Calculated properties

[a constant relaxation time in r²SCAN with spin-orbit coupling] N2PoZr2 (P2_1/m, monoclinic), temperature: 300: undoped Seebeck coefficient at room temperature = 128 μV K⁻¹